Computed values

La2TiVN5 [Cmc21] was studied in r²SCAN, where its mean Bader charge (La) equals 1.93 e, its mean Bader charge (Ti) equals 1.99 e, its mean Bader charge (V) equals 1.91 e and its mean Bader charge (N) equals -1.55 e.

ZnSbO2I [P21/m] was studied in GGA-PBEsol, where its lowest optical phonon at the zone centre (negative if imaginary) equals 44.50 cm⁻¹.

Within r²SCAN, Li4MnU3Se8 [R-3m] is found to have a magnetic moment of 0.19 μB per atom.

Within r²SCAN+rVV10 shifted to the HSE06 gap, Tl2GeSe3 [P-1] is found to have a calculated onset above band gap of 0.30 eV, an onset of direct absorption at 10 per μm of 2.27 eV, a direct absorption at 589 nm of 5.0 per μm and an efficiency of an ideal solar cell 0.5 μm thick by direct absorption of 20.9 %.

Within MACE-MPA-0 (machine-learned potential), hafnium digermanide (HfGe2) [Cmcm] is found to have a lowest optical phonon at the zone centre (negative if imaginary) of 76.29 cm⁻¹.

AgBi3 [Imm2] was studied in r²SCAN+rVV10, where its interband ε2 (3 eV) equals 13 and its interband ε2 (5 eV) equals 5.0.

Within r²SCAN, YFeAl2 [Cmcm] is found to have a shear modulus of 51.5 GPa, a Young's modulus of 129 GPa, a Poisson ratio of 0.25, a density of 4.47 g/cm³, a hydrostatic bulk modulus of 84.5 GPa and a universal anisotropy index of 0.78.

Within r²SCAN, MgRh2P [Pnma] is found to have a reflectance (450 nm) of 39 %, a reflectance (550 nm) of 46 %, a reflectance (633 nm) of 50 % and a reflectance (650 nm) of 51 %.

Within r²SCAN, lithium permanganate (LiMnO4) [Cmcm] (at 300 K) is found to have a lattice thermal conductivity of 1.7 W/(m K), an isotopically pure lattice thermal conductivity of 1.7 W/(m K), a lattice thermal conductivity in 100 nm grains of 1.6 W/(m K), a lattice thermal diffusivity of 0.70 mm²/s, an isochoric heat capacity of 2.50 MJ/(m³ K) and a heat capacity weighted anharmonic linewidth percent of frequency of 7.8.

the I4/mcm Pt3Ge(101)/R-3m YOF(0001) interface was studied in r²SCAN+rVV10 with HSE06 band edges (remark: this method failed a lab check: a barrier's change between two metals on one substrate), where its electron barrier equals 3.55 eV and its hole barrier equals 3.11 eV.

Within HSE, Ca2BN2F [Pnma] is found to have a calculated band gap of 4.13 eV.

the a-Al2Ca2O5/4H-SiC heterojunction was studied in r²SCAN with hybrid band edges (remark: a learned potential made the glass), where its hole barrier equals 2.179 eV.

Within r²SCAN+rVV10, Ra2NpS4 [Pbam] is found to have a field gradient Vzz (Ra) of -21.6 ×10²¹ V/m² and a field gradient's asymmetry (Ra) of 0.14.

Within PET-MAD-S 1.6 (machine-learned potential), HfNb2 [Cmmm] (on the lattice of TaNb2) is found to have a lowest optical phonon at the zone centre (negative if imaginary) of 58.64 cm⁻¹.

Within r²SCAN+rVV10, Li2AgI3 [C2/m] is found to have a density of 5.11 g/cm³, an energy above competing phases of 17 meV/atom and a cohesive energy of 2.78 eV/atom.

Within r²SCAN, EuIrAl4Si2 [P4/mmm] is found to have a sizes of spin moments (with spin-orbit coupling, Eu) of 6.74 μB.

P-type conduction in lutetium stannate (Lu2Sn2O7) [Fd-3m] was studied in r²SCAN with spin–orbit coupling, where its highest power factor over relaxation time (300 K) equals 27 ×10¹⁰ W/(m K² s), its highest power factor over relaxation time (600 K) equals 40 ×10¹⁰ W/(m K² s) and its highest power factor over relaxation time (900 K) equals 42 ×10¹⁰ W/(m K² s).

TiPd2Cu [I4/mmm] was studied in r²SCAN, where its wavelength (dip in reflectance) equals 420 nm and its reflectance (dip in reflectance) equals 51 %.

Within r²SCAN, SrPd5H8 [P1] is found to have a calculated band gap of 0.00 eV.

A (001)-oriented surface of MgZnZrO4 [Imma] (Zr2O4-terminated, with Zn beneath, from the bulk band edges) was studied in HSE, where its surface electron affinity equals 1.92 eV.

MnRhTeO6 [P-31c] was studied in r²SCAN+U, where its volume equals 11.3 Å³ per atom.

Within r²SCAN+rVV10 with HSE06 band edges, a N atom occupying a Se lattice site (N_Se) in CdZnSe2 [I-42d] (in the growth that favours it most) is found to have a formation energy with Fermi level in mid gap of 2.38 eV.

Within r²SCAN, BiF4 [I41/amd] is found to have a states at Fermi level with spin-orbit coupling of 0.11 per eV per atom.

V12Ni3Ga4N4S [R3] was studied in r²SCAN, where its bulk modulus equals 229 GPa.